Computed values

r2SCAN+rVV10 run on NaCa2InCl8 (P2/m) finished: average volume per atom = 26.1 Å³ per atom